## sodium strontium indium bromide (NaSrInBr<sub>4</sub>) in Imma
r2SCAN+rVV10 shifted to the HSE06 gap results
photon energy hν at the 1 per micron onset of direct absorption: 3.82 eV
calculated absorption edge offset above E<sub>g</sub>: 0.29 eV
photon energy hν at the 10 per micron onset of direct absorption: 3.87 eV
direct-transition absorption coefficient α(589 nm): 0.00 per μm
ideal solar cell efficiency for a 0.5 μm thick absorber with direct absorption only: 0.2 %

## rubidium lithium technetium chloride (RbLiTcCl<sub>6</sub>) in P-31c
r2SCAN+rVV10 shifted to the HSE06 gap results
photon energy hν at the 1 per micron onset of direct absorption: 3.41 eV
calculated absorption edge offset above E<sub>g</sub>: 0.10 eV
photon energy hν at the 10 per micron onset of direct absorption: 4.11 eV
direct-transition absorption coefficient α(589 nm): 0.00 per μm
ideal solar cell efficiency for a 0.5 μm thick absorber with direct absorption only: 1.3 %

## C<sub>9</sub>H<sub>12</sub>F<sub>9</sub>OP in R3c
r2SCAN+rVV10 shifted to the HSE06 gap results
photon energy hν at the 1 per micron onset of direct absorption: 7.84 eV
calculated absorption edge offset above E<sub>g</sub>: 0.38 eV
photon energy hν at the 10 per micron onset of direct absorption: 9.20 eV
direct-transition absorption coefficient α(589 nm): 0.00 per μm
ideal solar cell efficiency for a 0.5 μm thick absorber with direct absorption only: 0.0 %

## K<sub>2</sub>SiO<sub>2</sub>(OH)<sub>2</sub>·5H<sub>2</sub>O in P2<sub>1</sub>
r2SCAN+rVV10 shifted to the HSE06 gap results
photon energy hν at the 1 per micron onset of direct absorption: 7.16 eV
calculated absorption edge offset above E<sub>g</sub>: 0.66 eV
photon energy hν at the 10 per micron onset of direct absorption: 8.13 eV
direct-transition absorption coefficient α(589 nm): 0.00 per μm
ideal solar cell efficiency for a 0.5 μm thick absorber with direct absorption only: 0.0 %